{"compound": "monoclinic LiAlB2O5", "space_group": "C2/c, monoclinic", "system": "at 300 K", "method": "r2SCAN", "heat capacity at constant volume (C_v) [MJ/(m³ K)]": 2.14}
{"compound": "monoclinic CaMnTi(PO4)3", "space_group": "Cc, monoclinic", "system": "at 300 K", "method": "r²SCAN+U", "heat capacity at constant volume (C_v) [MJ/(m³ K)]": 2.14}
{"compound": "monoclinic V(SO4)2", "space_group": "C2/m, monoclinic", "system": "at 300 K", "method": "r²SCAN+U+rVV10", "heat capacity at constant volume (C_v) [MJ/(m³ K)]": 2.10}
{"compound": "monoclinic Sn2O3", "space_group": "C2/m, monoclinic", "system": "at 600 K", "method": "r²SCAN+rVV10", "heat capacity at constant volume (C_v) [MJ/(m³ K)]": 2.48, "100 × F_cubic/F_harmonic at classical thermal displacements": 22}
{"compound": "monoclinic Ba2Sc2(B2O5)(BO3)2", "space_group": "C2/c, monoclinic", "system": "at 300 K", "method": "r2SCAN", "heat capacity at constant volume (C_v) [MJ/(m³ K)]": 2.19}
{"compound": "NiSO4·H2O", "space_group": "C2/c", "system": "at 300 K", "method": "r²SCAN+U", "heat capacity at constant volume (C_v) [MJ/(m³ K)]": 2.42}
{"compound": "cubic Rb2B12H12", "space_group": "Fm-3, cubic", "system": "at 300 K", "method": "r2SCAN", "heat capacity at constant volume (C_v) [MJ/(m³ K)]": 1.29}
{"compound": "rhombohedral HgZnO2", "space_group": "R-3m, rhombohedral", "system": "at 300 K", "method": "r2SCAN", "heat capacity at constant volume (C_v) [MJ/(m³ K)]": 2.59, "100 × F_cubic/F_harmonic at classical thermal displacements": 19}